Calculated properties

- K2HfCl6 (Fm-3m): r²SCAN+rVV10 cell volume (36 atoms) 967.3 Å³
- TaTi3Si4 (tantalum titanium silicide) (Pmmm): MACE-MPA-0 (machine-learned potential) volume of the conventional unit cell (8 atoms) 118.7 Å³, volume per atom 14.84 Å³